First-principles data

orthorhombic AgZrF₅ in Immm, #71 by r2SCAN -> band gap pressure coefficient -46.3 meV/GPa, calculated dE_g/d ln V 1.79 eV, calculated direct band gap deformation potential ∂E_g,dir/∂ln V 4.23 eV, modulus of hydrostatic compression 38.8 GPa
monoclinic Au₂TiTe₃ in C2/m, #12 by r2SCAN+rVV10 -> band gap pressure coefficient -32.2 meV/GPa, calculated dE_g/d ln V 1.58 eV, calculated direct band gap deformation potential ∂E_g,dir/∂ln V 0.67 eV, modulus of hydrostatic compression 49.2 GPa
tetragonal LaYF₆ in P4₂/m, #84 by r2SCAN -> band gap pressure coefficient 60.5 meV/GPa, calculated dE_g/d ln V -3.18 eV, calculated direct band gap deformation potential ∂E_g,dir/∂ln V -3.18 eV, modulus of hydrostatic compression 52.5 GPa
monoclinic YWO₄Br in C2/m, #12 by r2SCAN -> band gap pressure coefficient -24.5 meV/GPa, calculated dE_g/d ln V 1.93 eV, modulus of hydrostatic compression 78.5 GPa
triclinic C₆H₃O₃NI₂ in P1̄, #2 by r2SCAN+rVV10 -> band gap pressure coefficient -178 meV/GPa, calculated dE_g/d ln V 2.16 eV, calculated direct band gap deformation potential ∂E_g,dir/∂ln V 2.38 eV, modulus of hydrostatic compression 12.1 GPa
orthorhombic ordered Cs₀.₈Rb₀.₂Br in Immm, #71 by r2SCAN+rVV10 -> band gap pressure coefficient 180 meV/GPa, calculated dE_g/d ln V -2.53 eV, calculated direct band gap deformation potential ∂E_g,dir/∂ln V -2.53 eV, modulus of hydrostatic compression 14.1 GPa
hexagonal ZnSe in P6₃mc, #186 by r2SCAN -> band gap pressure coefficient 65.8 meV/GPa, calculated dE_g/d ln V -4.29 eV, calculated direct band gap deformation potential ∂E_g,dir/∂ln V -4.29 eV, modulus of hydrostatic compression 65.2 GPa [observed: ZnSe (F-43m): bulk modulus = 62.5 GPa; ZnSe (zincblende, F-43m): pressure slope of the gap = 70 meV/GPa]
orthorhombic Ba₂TbInSe₅ in Cmc2₁, #36 by r2SCAN+rVV10 (remark: 4f levels left out) -> band gap pressure coefficient -16.7 meV/GPa, calculated dE_g/d ln V 0.67 eV, calculated direct band gap deformation potential ∂E_g,dir/∂ln V 0.67 eV, modulus of hydrostatic compression 39.9 GPa